First-principles data

- Zn2InAsO6 (C2/c): DFT-r2SCAN electron mass (along [101]) 0.26 m_e, electron mass (across that direction) 0.24 m_e
- K3Cs3Te2Se4 (P-62m, hexagonal): r2SCAN+rVV10 quadrupole coupling size (K) 0.944 MHz, highest NQR line (K) 0.472 MHz, field gradient Vzz (Te) 87.4 ×10²¹ V/m², field gradient's asymmetry (Te) 0.00, field gradient Vzz (Se) 61.9 ×10²¹ V/m², field gradient's asymmetry (Se) 0.00
- BaPd2Al (Pmmn): DFT-r2SCAN elastic constant (C44) 15.2 GPa, elastic constant (C55) 10.5 GPa, elastic constant (C66) 28.3 GPa
- Tb3CuSnS7 (P63): DFT-r2SCAN electronic permittivity 7.13, ionic permittivity 8.08, refractive index 2.67, birefringence 0.023, reflectance below the gap 0.207, electronic polarisability 41.3 Å³ per formula unit
- InAlAs (In fraction 0.625)/InP interface, pseudomorphic on In0.5625Ga0.4375As(001): HSE06+SOC electron barrier from the first layer into the second -0.048 eV, hole barrier from the first layer into the second 0.268 eV, theoretical first layer's gap 1.145 eV, theoretical second layer's gap 1.365 eV
- Ga2Mg5Ba (Immm, orthorhombic), neutral vacant magnesium site (Va_Mg) (9-fold site), 32 atoms per supercell: DFT-HSE06 density of states within about 0.4 eV of the Fermi level 0.373 states/eV per atom
- Ag9Mg3Sr (C2/m, monoclinic): DFT-r2SCAN mean Bader basin volume (Sr) 19.5 Å³, mean Bader basin volume (Mg) 6.6 Å³, mean Bader basin volume (Ag) 24.0 Å³
- ordered Hg0.5Zn0.5Te (Pmn21, orthorhombic), hole transport: r2SCAN+SOC (remark: The undoped crystal's own electrons and holes change the coefficient by 10 μV/K or more up to 10¹⁸ per cm³ at 600 K and up to 10¹⁹ at 900 K, and the second set's often at heavier doping and lower temperature too. Those values, of which some even have their sign reversed, hang on the gap, and on giving electrons and holes the same relaxation time. r2SCAN usually makes a gap too narrow. HSE06 gives these bands a gap of 0.69 eV) Seebeck coefficient at 600 K (doping 1e+18 per cm³) 265 μV/K, Seebeck coefficient at 600 K (doping 1e+19 per cm³) 330 μV/K, Seebeck coefficient at 600 K (doping 1e+20 per cm³) 166 μV/K, Seebeck coefficient at 600 K (doping 1e+21 per cm³) 46 μV/K
- AgRhSc2 (P4/mmm, tetragonal): DFT-r2SCAN mean Bader basin volume (Sc) 11.1 Å³, mean Bader basin volume (Rh) 25.1 Å³, mean Bader basin volume (Ag) 25.6 Å³
- Sn5O10P2 (P-1, triclinic): DFT-r2SCAN nearest neighbours (P–O) 1.53 Å, nearest neighbours (Sn–O) 2.08 Å
- PNF2 (Cmc21, orthorhombic), hole transport: r2SCAN+SOC Seebeck coefficient at 900 K (doping 1e+18 per cm³) 881 μV/K, Seebeck coefficient at 900 K (doping 1e+19 per cm³) 683 μV/K, Seebeck coefficient at 900 K (doping 1e+20 per cm³) 484 μV/K, Seebeck coefficient at 900 K (doping 1e+21 per cm³) 286 μV/K
- Pb2BO3Br (P321, trigonal), nitrogen dopant on an oxygen site (N_O), growth conditions most conducive to defect formation: r2SCAN with HSE06 band edges formation energy with Fermi level in mid gap 2.21 eV
- CrBF5 (C2/c, monoclinic): r2SCAN+U shifted to the HSE06 gap onset of direct absorption at 1 per μm 5.32 eV, theoretical onset above band gap 1.18 eV, onset of direct absorption at 10 per μm 9.60 eV, direct absorption at 589 nm 0.00 per μm, efficiency of an ideal solar cell 0.5 μm thick by direct absorption 0.0 %
- PuCaNaBr6 (P-31c, trigonal): r2SCAN+rVV10 energy above hull 21 meV/atom, cohesive energy 3.78 eV/atom, density 4.44 g/cm³, formation energy with spin-orbit coupling -1.991 eV/atom
- In3PtPdSc3 (P-6, hexagonal): DFT-r2SCAN unscreened plasma energy of free electrons 3.92 eV, least unscreened plasma energy over polarisations 2.94 eV, lowest plasmon 12.36 eV, plasmonic quality −ε1/ε2 at 633 nm 0.33, sunlight absorbed by an opaque piece 39 %, daylight through a 10 nm film 27 %
- C12H14CdCl2N2 (P21/c, monoclinic): r2SCAN+rVV10 energy above hull 148 meV/atom, cohesive energy 4.67 eV/atom, density 1.95 g/cm³